compound  symmetry  functional  free-carrier plasma frequency [eV]  rms electron group velocity at E_F [×10⁵ m/s]  figure of merit ρ_0λ [×10⁻¹⁶ Ω m²]  minimum plasma energy ħω_p [eV]  maximum plasma energy ħω_p [eV]  ρλ product along the best axis [×10⁻¹⁶ Ω m²]
NbV2S6  C2/m  r2SCAN+rVV10  1.90  2.48  40.3  0.84  2.61  24.5